First-principles data

[DFT-r2SCAN] BaZn(CN₂)₂ (Pbca): average frequency weighted by the Ba partial VDOS = 93 cm⁻¹, average frequency weighted by the Zn partial VDOS = 175 cm⁻¹, average frequency weighted by the C partial VDOS = 857 cm⁻¹, average frequency weighted by the N partial VDOS = 568 cm⁻¹
[DFT-r2SCAN] ZrTi₂Ni₉ (R3̄m): average frequency weighted by the Zr partial VDOS = 191 cm⁻¹, average frequency weighted by the Ti partial VDOS = 218 cm⁻¹, average frequency weighted by the Ni partial VDOS = 203 cm⁻¹
[r2SCAN+U] BaCoO₂ (P3₁21): average frequency weighted by the Ba partial VDOS = 99 cm⁻¹, average frequency weighted by the Co partial VDOS = 207 cm⁻¹, average frequency weighted by the O partial VDOS = 336 cm⁻¹
[r2SCAN+U] CoMn2SiO4 (Cm): average frequency weighted by the Co partial VDOS = 150 cm⁻¹, average frequency weighted by the Mn partial VDOS = 175 cm⁻¹, average frequency weighted by the Si partial VDOS = 557 cm⁻¹, average frequency weighted by the O partial VDOS = 452 cm⁻¹
[r2SCAN+rVV10] Rb₂TeSe₂ (Cmc2₁): average frequency weighted by the Rb partial VDOS = 74 cm⁻¹, average frequency weighted by the Te partial VDOS = 100 cm⁻¹, average frequency weighted by the Se partial VDOS = 107 cm⁻¹
[r2SCAN+rVV10] In₅As₃S₃ (Pmm2): average frequency weighted by the In partial VDOS = 121 cm⁻¹, average frequency weighted by the As partial VDOS = 179 cm⁻¹, average frequency weighted by the S partial VDOS = 224 cm⁻¹
[r2SCAN+U] Y₃MnO₆ (Cmc2₁): average frequency weighted by the Y partial VDOS = 192 cm⁻¹, average frequency weighted by the Mn partial VDOS = 251 cm⁻¹, average frequency weighted by the O partial VDOS = 403 cm⁻¹
[DFT-r2SCAN] Ag₂Cr₂RhS₆ (C2/m): average frequency weighted by the Ag partial VDOS = 82 cm⁻¹, average frequency weighted by the Cr partial VDOS = 214 cm⁻¹, average frequency weighted by the Rh partial VDOS = 184 cm⁻¹, average frequency weighted by the S partial VDOS = 277 cm⁻¹
[DFT-r2SCAN] perovskite HoGaO₃: average frequency weighted by the Ho partial VDOS = 137 cm⁻¹, average frequency weighted by the Ga partial VDOS = 243 cm⁻¹, average frequency weighted by the O partial VDOS = 442 cm⁻¹
[r2SCAN+U+rVV10] CrOCl (Pmmn): average frequency weighted by the Cr partial VDOS = 302 cm⁻¹, average frequency weighted by the O partial VDOS = 495 cm⁻¹, average frequency weighted by the Cl partial VDOS = 210 cm⁻¹
[DFT-r2SCAN] CsVP2S7 (C2): average frequency weighted by the Cs partial VDOS = 45 cm⁻¹, average frequency weighted by the V partial VDOS = 204 cm⁻¹, average frequency weighted by the P partial VDOS = 397 cm⁻¹, average frequency weighted by the S partial VDOS = 243 cm⁻¹
[r2SCAN+U] Ba₂YFe₃O₈ (P4/mmm): average frequency weighted by the Ba partial VDOS = 117 cm⁻¹, average frequency weighted by the Y partial VDOS = 167 cm⁻¹, average frequency weighted by the Fe partial VDOS = 254 cm⁻¹, average frequency weighted by the O partial VDOS = 382 cm⁻¹
[r2SCAN+U] InWO₄ (P2₁/c): average frequency weighted by the In partial VDOS = 170 cm⁻¹, average frequency weighted by the W partial VDOS = 182 cm⁻¹, average frequency weighted by the O partial VDOS = 442 cm⁻¹
[DFT-r2SCAN] AuGa (Pnma): average frequency weighted by the Au partial VDOS = 79 cm⁻¹, average frequency weighted by the Ga partial VDOS = 141 cm⁻¹
[r2SCAN+rVV10] SrGa₂Te₂Se₂ (Cccm): average frequency weighted by the Sr partial VDOS = 93 cm⁻¹, average frequency weighted by the Ga partial VDOS = 169 cm⁻¹, average frequency weighted by the Te partial VDOS = 106 cm⁻¹, average frequency weighted by the Se partial VDOS = 135 cm⁻¹
[DFT-r2SCAN] EuSnSbO₆ (P312): average frequency weighted by the Eu partial VDOS = 123 cm⁻¹, average frequency weighted by the Sn partial VDOS = 212 cm⁻¹, average frequency weighted by the Sb partial VDOS = 239 cm⁻¹, average frequency weighted by the O partial VDOS = 446 cm⁻¹
[r2SCAN+rVV10] Cd₂SnSiAs₄ (I4̄2m): average frequency weighted by the Cd partial VDOS = 104 cm⁻¹, average frequency weighted by the Sn partial VDOS = 127 cm⁻¹, average frequency weighted by the Si partial VDOS = 319 cm⁻¹, average frequency weighted by the As partial VDOS = 170 cm⁻¹
[r2SCAN+U] β-CrAsO₄: average frequency weighted by the Cr partial VDOS = 310 cm⁻¹, average frequency weighted by the As partial VDOS = 329 cm⁻¹, average frequency weighted by the O partial VDOS = 497 cm⁻¹
[DFT-r2SCAN] SrMoO₄ (P2₁/c): average frequency weighted by the Sr partial VDOS = 120 cm⁻¹, average frequency weighted by the Mo partial VDOS = 293 cm⁻¹, average frequency weighted by the O partial VDOS = 423 cm⁻¹
[r2SCAN+U] Ga₂CrMoO₆ (C2/c): average frequency weighted by the Ga partial VDOS = 254 cm⁻¹, average frequency weighted by the Cr partial VDOS = 309 cm⁻¹, average frequency weighted by the Mo partial VDOS = 228 cm⁻¹, average frequency weighted by the O partial VDOS = 486 cm⁻¹
[DFT-r2SCAN] K₂ZnP₂O₇ (P4₂/mnm): average frequency weighted by the K partial VDOS = 136 cm⁻¹, average frequency weighted by the Zn partial VDOS = 185 cm⁻¹, average frequency weighted by the P partial VDOS = 632 cm⁻¹, average frequency weighted by the O partial VDOS = 505 cm⁻¹
[DFT-r2SCAN] CuMgO₂ (Cmme): average frequency weighted by the Cu partial VDOS = 213 cm⁻¹, average frequency weighted by the Mg partial VDOS = 320 cm⁻¹, average frequency weighted by the O partial VDOS = 414 cm⁻¹
[DFT-r2SCAN] SrScO(AsO₄) (C2/c): average frequency weighted by the Sr partial VDOS = 130 cm⁻¹, average frequency weighted by the Sc partial VDOS = 274 cm⁻¹, average frequency weighted by the As partial VDOS = 331 cm⁻¹, average frequency weighted by the O partial VDOS = 440 cm⁻¹
[DFT-r2SCAN] LaLuO₃ (R3̄): average frequency weighted by the La partial VDOS = 135 cm⁻¹, average frequency weighted by the Lu partial VDOS = 136 cm⁻¹, average frequency weighted by the O partial VDOS = 366 cm⁻¹
[DFT-r2SCAN] CaIn₂O₄ (Cmcm): average frequency weighted by the Ca partial VDOS = 221 cm⁻¹, average frequency weighted by the In partial VDOS = 174 cm⁻¹, average frequency weighted by the O partial VDOS = 398 cm⁻¹
[DFT-r2SCAN] La(CO₃)(OH) (P2₁2₁2₁): average frequency weighted by the La partial VDOS = 133 cm⁻¹, average frequency weighted by the H partial VDOS = 1604 cm⁻¹, average frequency weighted by the C partial VDOS = 1012 cm⁻¹, average frequency weighted by the O partial VDOS = 464 cm⁻¹
[r2SCAN+U] MgZnMn2O6 (R3): average frequency weighted by the Mg partial VDOS = 323 cm⁻¹, average frequency weighted by the Zn partial VDOS = 175 cm⁻¹, average frequency weighted by the Mn partial VDOS = 349 cm⁻¹, average frequency weighted by the O partial VDOS = 479 cm⁻¹
[r2SCAN+rVV10] C₂H₅LiS (P2₁/c): average frequency weighted by the Li partial VDOS = 370 cm⁻¹, average frequency weighted by the C partial VDOS = 599 cm⁻¹, average frequency weighted by the H partial VDOS = 1570 cm⁻¹, average frequency weighted by the S partial VDOS = 287 cm⁻¹
[r2SCAN+rVV10] BaTe₂F₁₀ (C2/c): average frequency weighted by the Ba partial VDOS = 95 cm⁻¹, average frequency weighted by the Te partial VDOS = 192 cm⁻¹, average frequency weighted by the F partial VDOS = 286 cm⁻¹
[DFT-r2SCAN] alpha-Sr₂Cu(BO₃)₂: average frequency weighted by the Sr partial VDOS = 139 cm⁻¹, average frequency weighted by the Cu partial VDOS = 223 cm⁻¹, average frequency weighted by the B partial VDOS = 888 cm⁻¹, average frequency weighted by the O partial VDOS = 476 cm⁻¹
[r2SCAN+rVV10] Cs3LaY2S6 (C2/m): average frequency weighted by the Cs partial VDOS = 64 cm⁻¹, average frequency weighted by the La partial VDOS = 114 cm⁻¹, average frequency weighted by the Y partial VDOS = 144 cm⁻¹, average frequency weighted by the S partial VDOS = 208 cm⁻¹
[r2SCAN+U] CoSb₂O₄ (P4₂/m): average frequency weighted by the Co partial VDOS = 209 cm⁻¹, average frequency weighted by the Sb partial VDOS = 162 cm⁻¹, average frequency weighted by the O partial VDOS = 414 cm⁻¹